Crystal	Symmetry	Theory	Result
YScGaN<sub>3</sub>	Imm2	PBE	conventional cell volume (Z = 2) 146.0 Å³; volume per atom 12.16 Å³
CaCu<sub>2</sub>GeSe<sub>4</sub>	I-42m	r2SCAN	unit cell volume (Z = 2) 383.4 Å³
InGaAlP<sub>3</sub>	P3m1	GFN1-xTB (tight binding)	unit cell volume (Z = 1) 138.6 Å³; volume per atom 23.11 Å³
Sc<sub>2</sub>InCu<sub>3</sub>O<sub>6</sub>	C2/m	LDA+U	unit cell volume 302.6 Å³; number of formula units Z 2; volume per atom 12.61 Å³
InAl<sub>2</sub>P<sub>2</sub>As	P3m1	LDA	volume of the unit cell 134.5 Å³; number of formula units Z 1; volume per atom 22.42 Å³
KLuS2	R-3m	r2SCAN	conventional cell volume (hexagonal axes, Z = 3) 297.4 Å³
zinc-blende CdSe	F-43m	PET-MAD-S 1.6+D3(BJ) (machine-learned potential)	unit cell volume 226.9 Å³; number of formula units Z 4
Gd<sub>2</sub>Au<sub>2</sub>GaBi	P-6m2	SevenNet-0 (machine-learned potential)	volume of the unit cell (Z = 1) 142.9 Å³
MoO<sub>3</sub>·H<sub>2</sub>O	P2<sub>1</sub>/c	r²SCAN+rVV10	volume of the conventional unit cell 285.9 Å³; number of formula units Z 4
shandite Rh3Sn2S2	R-3m	MACE-MPA-0 (machine-learned potential)	volume of the unit cell (hexagonal axes, Z = 3) 374.8 Å³
CCl<sub>2</sub>OS	P2<sub>1</sub>/c	HSE06+D3(BJ)	conventional cell volume (Z = 4) 439.9 Å³
wurtzite GeC	P6<sub>3</sub>mc	r2SCAN	unit cell volume (4 atoms) 47.70 Å³